crystal & symmetry & case & functional & remark & result & expt. \\
\hline
Ni3Pt2Ga2 & C2/m & - & DFT (r2SCAN) & - & gallium 4p occupation number per atom 2.3; occupied Ga 4p band center relative to the Fermi level -4.70 eV & - \\
ordered W$_{0.5}$Mo$_{0.5}$Ni & No. 6 & - & DFT (r2SCAN) & - & absorptive part ε$_2$ of the interband dielectric function averaged from 800 to 2500 nm 49 & - \\
Sr$_2$ZnIn$_3$ & No. 25 & - & DFT (r2SCAN) & - & real relative permittivity (n² − k²) at 633 nm -13; imaginary part of the dielectric function at 633 nm 18 & - \\
GeSiCSn & No. 9 & P = 5 GPa & hybrid DFT (HSE06) & - & mean atomic volume 17 Å3/atom & - \\
UCo$_2$Ge$_2$ & No. 139 & - & DFT (r2SCAN) & - & calculated bandgap energy 0.0 eV & band gap 0 eV (LT, ThCr2Si2 type, a metal, no gap) \\
Y$_2$Mn$_3$RuSi$_4$ & No. 21 & - & DFT (PBEsol) & doubtful: it relaxed to a cell whose proportions differ from the given one's by over 8% & net magnetization 0.6 μ_B/atom & - \\
alpha-mercury sulfide & - & Cl$_{\mathrm{S}}$, in the growth limit that most favours this defect & r2SCAN+rVV10 with HSE06 band edges & - & defect formation energy E^f for a mid-gap Fermi level 0.54 eV & - \\
Hf$_2$V$_3$Fe & No. 194 & - & r2SCAN + spin-orbit coupling & - & MAE/V -3.49 MJ/m³; magnetocrystalline energy -0.51 meV per magnetic atom & - \\
lanthanum(III) molybdate (La$_2$Mo$_3$O$_{12}$) & No. 113 & neutral V$_{\mathrm{Mo}}$, 4e site (0.21, 0.71, 0.64), under Mo-rich conditions & DFT (r2SCAN) & - & E$_f$ (unrelaxed) 18.30 eV; change in net magnetic moment 2 μB & - \\
Sc$_3$HfCo$_8$ & No. 160 & - & DFT (r2SCAN) & - & bulk modulus B 143 GPa & - \\
monoclinic zirconia & - & C$_{\mathrm{O}}$–Ca$_{\mathrm{Zr}}$ pair & hybrid DFT (HSE06) & the host may rearrange around C_O–Ca_Zr(+1) & total magnetization for charge state q = +1 1 μB & - \\
Rb7H5Se & Cmcm & - & hybrid DFT (HSE06) & - & calculated direct band gap 3.07 eV; calculated fundamental gap including spin–orbit effects 3.04 eV & - \\